First-principles data

Sn₃NiLa₃Ge₂ (space group P6̄2m) | r2SCAN meta-GGA | average volume of lanthanum atoms by Bader partitioning 23.4 Å^3 | average volume of nickel atoms by Bader partitioning 16.6 Å^3 | average volume of tin atoms by Bader partitioning 27.1 Å^3 | average volume of germanium atoms by Bader partitioning 27.5 Å^3
Y₃Ge₃Si₂ (space group P6̄2m) | r2SCAN meta-GGA | average volume of yttrium atoms by Bader partitioning 16.1 Å^3 | average volume of germanium atoms by Bader partitioning 25.1 Å^3 | average volume of silicon atoms by Bader partitioning 21.7 Å^3
PtPd₃Mn₂ (space group Cmmm) | r2SCAN meta-GGA | average volume of manganese atoms by Bader partitioning 11.1 Å^3 | average volume of palladium atoms by Bader partitioning 16.3 Å^3 | average volume of platinum atoms by Bader partitioning 18.2 Å^3
C14H40N12O12Pt2 (space group P-1) | r2SCAN+rVV10 | average volume of platinum atoms by Bader partitioning 22.4 Å^3 | average volume of carbon atoms by Bader partitioning 7.7 Å^3 | average volume of oxygen atoms by Bader partitioning 16.2 Å^3 | average volume of nitrogen atoms by Bader partitioning 9.1 Å^3 | average volume of hydrogen atoms by Bader partitioning 5.0 Å^3
Sr2VO4Cl (space group Pbcm) | r2SCAN meta-GGA | average volume of strontium atoms by Bader partitioning 17.3 Å^3 | average volume of vanadium atoms by Bader partitioning 7.4 Å^3 | average volume of oxygen atoms by Bader partitioning 16.4 Å^3 | average volume of chlorine atoms by Bader partitioning 32.9 Å^3
Ga₃Ni₂Y (space group P6/mmm) | r2SCAN meta-GGA | average volume of yttrium atoms by Bader partitioning 15.4 Å^3 | average volume of nickel atoms by Bader partitioning 14.3 Å^3 | average volume of gallium atoms by Bader partitioning 16.0 Å^3
ZnAg₃F₇ (space group Cm) | r2SCAN meta-GGA | average volume of silver atoms by Bader partitioning 16.5 Å^3 | average volume of zinc atoms by Bader partitioning 8.8 Å^3 | average volume of fluorine atoms by Bader partitioning 13.0 Å^3
IrUSi₃ (space group I4mm) | r2SCAN meta-GGA | average volume of uranium atoms by Bader partitioning 20.2 Å^3 | average volume of iridium atoms by Bader partitioning 24.4 Å^3 | average volume of silicon atoms by Bader partitioning 13.7 Å^3
Pd₃Ti₃GeSi₂ (space group P6̄2m) | r2SCAN meta-GGA | average volume of titanium atoms by Bader partitioning 10.5 Å^3 | average volume of palladium atoms by Bader partitioning 18.6 Å^3 | average volume of germanium atoms by Bader partitioning 15.3 Å^3 | average volume of silicon atoms by Bader partitioning 16.6 Å^3
Al₃RhTa₂ (space group P6₃/mmc) | r2SCAN meta-GGA | average volume of tantalum atoms by Bader partitioning 17.7 Å^3 | average volume of rhodium atoms by Bader partitioning 26.6 Å^3 | average volume of aluminum atoms by Bader partitioning 8.8 Å^3
La3Co3Sn (space group P63/m) | r2SCAN meta-GGA | average volume of lanthanum atoms by Bader partitioning 27.1 Å^3 | average volume of cobalt atoms by Bader partitioning 16.2 Å^3 | average volume of tin atoms by Bader partitioning 44.2 Å^3
ZnCr₄V₅ (space group P4/mmm) | r2SCAN meta-GGA | average volume of vanadium atoms by Bader partitioning 11.6 Å^3 | average volume of chromium atoms by Bader partitioning 14.0 Å^3 | average volume of zinc atoms by Bader partitioning 15.6 Å^3
K4Mg2PbSn (space group Amm2) | r2SCAN meta-GGA | average volume of potassium atoms by Bader partitioning 27.2 Å^3 | average volume of magnesium atoms by Bader partitioning 21.4 Å^3 | average volume of lead atoms by Bader partitioning 82.8 Å^3 | average volume of tin atoms by Bader partitioning 82.1 Å^3
EuTl₂Cl₈ (space group P2/c) | r2SCAN+rVV10 | average volume of thallium atoms by Bader partitioning 18.9 Å^3 | average volume of europium atoms by Bader partitioning 18.8 Å^3 | average volume of chlorine atoms by Bader partitioning 29.7 Å^3
GaRaLiF₆ (space group P312) | r2SCAN meta-GGA | average volume of lithium atoms by Bader partitioning 3.0 Å^3 | average volume of radium atoms by Bader partitioning 29.9 Å^3 | average volume of gallium atoms by Bader partitioning 6.5 Å^3 | average volume of fluorine atoms by Bader partitioning 15.8 Å^3
Cd₃CaTl₄F₁₂ (space group Im3̄m) | r2SCAN meta-GGA | average volume of thallium atoms by Bader partitioning 28.8 Å^3 | average volume of calcium atoms by Bader partitioning 11.0 Å^3 | average volume of cadmium atoms by Bader partitioning 13.5 Å^3 | average volume of fluorine atoms by Bader partitioning 14.8 Å^3
Pd₂SrSbAs (space group P4/nmm) | r2SCAN meta-GGA | average volume of strontium atoms by Bader partitioning 18.9 Å^3 | average volume of palladium atoms by Bader partitioning 21.2 Å^3 | average volume of antimony atoms by Bader partitioning 26.3 Å^3 | average volume of arsenic atoms by Bader partitioning 21.2 Å^3
V₂PdBaO₈ (space group P3̄) | r2SCAN meta-GGA | average volume of barium atoms by Bader partitioning 23.9 Å^3 | average volume of palladium atoms by Bader partitioning 10.5 Å^3 | average volume of vanadium atoms by Bader partitioning 7.7 Å^3 | average volume of oxygen atoms by Bader partitioning 15.0 Å^3
HfRhCuIn (space group F-43m) | r2SCAN meta-GGA | average volume of hafnium atoms by Bader partitioning 13.6 Å^3 | average volume of rhodium atoms by Bader partitioning 20.6 Å^3 | average volume of copper atoms by Bader partitioning 14.7 Å^3 | average volume of indium atoms by Bader partitioning 17.1 Å^3
PrRbHP₃O₁₀ (space group P1̄) | r2SCAN meta-GGA | average volume of rubidium atoms by Bader partitioning 27.2 Å^3 | average volume of praseodymium atoms by Bader partitioning 16.6 Å^3 | average volume of hydrogen atoms by Bader partitioning 1.4 Å^3 | average volume of phosphorus atoms by Bader partitioning 2.9 Å^3 | average volume of oxygen atoms by Bader partitioning 16.7 Å^3
BaBAsS₄ (space group Pnma) | r2SCAN+rVV10 | average volume of barium atoms by Bader partitioning 26.4 Å^3 | average volume of boron atoms by Bader partitioning 4.1 Å^3 | average volume of arsenic atoms by Bader partitioning 21.5 Å^3 | average volume of sulfur atoms by Bader partitioning 29.7 Å^3
Ga₂ZnCuY (space group I4̄m2) | r2SCAN meta-GGA | average volume of yttrium atoms by Bader partitioning 16.3 Å^3 | average volume of copper atoms by Bader partitioning 16.2 Å^3 | average volume of zinc atoms by Bader partitioning 16.0 Å^3 | average volume of gallium atoms by Bader partitioning 19.1 Å^3
Ga₃Pd₄Sr₂Sb (space group P4̄m2) | r2SCAN meta-GGA | average volume of strontium atoms by Bader partitioning 18.6 Å^3 | average volume of palladium atoms by Bader partitioning 23.3 Å^3 | average volume of gallium atoms by Bader partitioning 17.5 Å^3 | average volume of antimony atoms by Bader partitioning 24.9 Å^3
La8GeTe4S3 (space group R-3m) | r2SCAN+rVV10 | average volume of lanthanum atoms by Bader partitioning 24.0 Å^3 | average volume of germanium atoms by Bader partitioning 35.3 Å^3 | average volume of tellurium atoms by Bader partitioning 41.6 Å^3 | average volume of sulfur atoms by Bader partitioning 29.3 Å^3